First-principles data

compound	symmetry	system	functional	remark	result
hexagonal WTeSe	P-6m2, No. 187	at 300 K	r²SCAN+rVV10	-	force from third-order IFCs as % of that from second-order IFCs at classical thermal displacements 13; percentage of the inverse lifetime of heat-carrying phonons due to four-phonon collisions 4; wave-like tunneling share of κ_L in percent 0.00
Sc3CoC4/ZnS(110) interface	-	-	DFT (r2SCAN)	-	γ_int -0.61 J m-2
interface between Os(0001) and Mo-terminated Mo3Si(001)	-	-	r²SCAN+rVV10	-	work of separation W_sep 4.14 J m-2; interfacial work of adhesion (bounded above by 2γ of the metal) 4.14 J m-2; contact angle (CA) 82 degrees; equilibrium interfacial distance d_0 1.80 Å
trigonal BiTeF	P3m1, No. 156	+0.8% uniaxial strain along [11-20]	SevenNet-0+D3(BJ) (machine-learned potential)	doubtful: it relaxed to a cell whose proportions differ from the given one's by over 8%	atomic volume 24.5 Å³/atom